ordered Al$_{0.8}$Ga$_{0.2}$As (I$\bar{4}$) by DFT (LDA) -> hole mass (harmonic mean over directions) 0.193 m_e
C$_{8}$H$_{10}$N$_{8}$O$_{2}$ (P2$_{1}$/c) by r²SCAN+rVV10 -> mean Bader basin volume (C) 9.1 Å³, mean Bader basin volume (H) 3.5 Å³, mean Bader basin volume (O) 19.9 Å³, mean Bader basin volume (N) 13.0 Å³